Task: estimate the r2SCAN result for tetragonal AlAuAgPd (space group P4mm, No. 99).
Answer: reflectance at 450 nm 57 %, reflectance at 550 nm 70 %, reflectance at 633 nm 81 % and reflectance at 650 nm 82 %

Q: What does r2SCAN give for orthorhombic Sc2BaS4 (space group Pnma, No. 62)?
A: The Ba-site V_zz is 7.75 ×10²¹ V/m², the Ba quadrupolar asymmetry parameter η_Q is 0.45, the magnitude of C_Q(Ba) is 44.2 MHz and the position of the highest-frequency peak in the barium NQR spectrum is 22.8 MHz.